Calculated properties

crystal, symmetry, case, method, remark, result
YGaS₃, Ama2, S_Ga, hybrid DFT (HSE06), further charges may be stable, (3+/+) CTL above the VBM 0.76 eV; (3+/+) CTL below the CBM 2.09 eV; (+/0) CTL above the VBM 0.94 eV; (+/0) CTL below the CBM 1.91 eV; (0/-) CTL above the VBM 1.03 eV; (0/-) CTL below the CBM 1.82 eV
Mg₂Al₂S₅, P-3m1, Ni_Mg, r²SCAN+rVV10 with HSE06 band edges, -, full width at half maximum of the emission band at 300 K for electron capture at charge +1 0.46 eV